Calculated properties

[r2SCAN with HSE06 band edges] interface between crystalline AlRe and a-HfO2 (remark: a learned potential made the glass; doubtful): EF − Ev at the interface = 3.809 eV
[r²SCAN] rhombohedral PtF3 (platinum trifluoride) [R-3]: effective mass of holes in the a–b plane = 2.9 mₑ, m*h,∥c = 3.7 mₑ
[r²SCAN] orthorhombic zirconium platinum silicide Zr2Pt3Si4 [Cmce]: Zr 4d electron count per atom (filled states) = 3.3, centroid of the occupied Zr 4d PDOS (EF = 0) = -2.85 eV, Pt 5d electron count per atom (filled states) = 8.9, centroid of the occupied Pt 5d PDOS (EF = 0) = -5.19 eV, Si 3p electron count per atom (filled states) = 2.9, centroid of the occupied Si 3p PDOS (EF = 0) = -4.89 eV
[r2SCAN with HSE06 band edges] Cu2MgSiS4 [Pmn21], Li on Mg's site, in the growth that favours it most: defect formation energy at the valence band maximum (q = 0) = 0.83 eV, defect formation energy at the valence band maximum (q = -1) = 1.04 eV
[Stillinger-Weber (force field)] trigonal ordered Cd0.25Hg0.25Zn0.5S [P3m1]: bulk modulus K = 83 GPa
[HSE06 + SOC] monoclinic strontium tin selenide SrSnSe2 [Cm], electrons: 300 K Seebeck coefficient when doped to 1e+18 carriers per cubic centimeter = -356 μV K⁻¹, 300 K Seebeck coefficient when doped to 1e+19 carriers per cubic centimeter = -172 μV K⁻¹, 300 K Seebeck coefficient when doped to 1e+20 carriers per cubic centimeter = -56 μV K⁻¹
[r2SCAN+rVV10] monoclinic cesium mercury thorium iodide Cs2Hg2ThI6 [C2/m]: Cs 5p electron count per atom (filled states) = 6.0, mean energy of the filled cesium 5p states measured from the valence band edge = -8.15 eV, Hg 5d electron count per atom (filled states) = 10, mean energy of the filled mercury 5d states measured from the valence band edge = -4.87 eV, Th 6d electron count per atom (filled states) = 2.3, Th 5f electron count per atom (filled states) = 0.6
[GGA-PBEsol] tetragonal ZrGeSb [P4/nmm]: bulk modulus K = 110 GPa
[r2SCAN + SOC] C8H8O2S2 [P-1]: VB spin splitting = 0.00 meV, k-linear spin-splitting coefficient of the valence band = 0.00 eV Å, magnitude of the conduction-band spin splitting = 0.00 meV, spin-splitting coefficient αCB = 0.00 eV Å
[r²SCAN] LaRu2Sn2 [I4/mmm]: G = 39.3 GPa, Young modulus = 105 GPa, Poisson coefficient = 0.34, ρ = 8.61 g/cm3, inverse volume compressibility = 110 GPa, universal anisotropic index = 0.38
[r²SCAN] orthorhombic Pt-Ni-Al compound PtNi5Al6 [Pmmm], neutral O interstitial defect, 24 atoms/cell: DOS near EF (about ±0.4 eV) = 0.357 states/eV per atom
[r2SCAN+rVV10] tetragonal strontium selenide SrSe2 [I4/mcm]: mean on-site interatomic force constant (IFC) for Sr = 74 N/m, mean on-site interatomic force constant (IFC) for Se = 100 N/m
[PBEsol+DMFT] trigonal WVSe3Te [P3m1], fixed TaWSe3Te cell: maximum long-time d-shell magnetic moment in the paramagnetic phase = 0.701 μ_B, largest equal-time local magnetic moment of any d shell = 1.951 μ_B, quasi-particle mass in units of the bare band mass = 1.674
[r²SCAN] hexagonal Nd2NCl [P63/mmc]: electrical resistivity at 300 K = 32.8 uOhm cm
[r²SCAN] tetragonal silver zinc antimonide Ag5ZnSb [P4/mmm]: bare plasma frequency ωpl = 6.91 eV, √⟨v_F²⟩ = 10.0 ×10⁵ m/s, ρλ = 10.7 ×10⁻¹⁶ Ω m², min. plasma freq. = 6.74 eV, maximum plasma energy ħω_p = 7.26 eV, ρλ along the most favorable axis = 10.2 ×10⁻¹⁶ Ω m²
[r²SCAN] tetragonal Fe-Zn-Ga compound FeZn2Ga [I4/mmm]: reflectivity for light of wavelength 450 nm = 64 %, reflectivity for light of wavelength 550 nm = 59 %, reflectivity for light of wavelength 633 nm = 55 %, reflectivity for light of wavelength 650 nm = 55 %
[r²SCAN] tetragonal PuHO [P4/nmm]: heat of formation = -2.19 eV/atom
[r²SCAN] cubic vanadium gold nitride V3AuN [Pm-3m]: magnitude of e²qQ/h at the N site = 0.049 MHz, highest N NQR frequency = 0.037 MHz
[r²SCAN] half-Heusler FeTiSb: shortest Fe–Sb bond length = 2.60 Å, shortest Ti–Fe bond length = 2.60 Å
[HSE] trigonal indium gallium nitride In2GaN3 [P-3m1], under 15 GPa: calculated Eg (direct) = 2.313 eV
[r2SCAN+rVV10] monoclinic bismuth molybdenum telluride Bi2Mo3Te3 [C2/m], (201) surface: E_surf = 0.23 J/m^2
[r²SCAN] beta-NaFeO2-type magnesium silicon nitride, Si 2p core level, reference: silicon, in space group 227: binding energy with respect to the top of the valence band = 99.27 eV, BE shift = 0.48 eV, initial-state contribution to the binding energy shift = -1.04 eV, final-state contribution to the core-level shift = 1.52 eV
[GGA-PBEsol] cubic Mg3NF3 [Pm-3m]: calculated Eg (direct) = 3.713 eV
[r²SCAN] monoclinic VSbO5 [Cc], (110) surface (remark: may be polar): E_surf = 0.59 J/m^2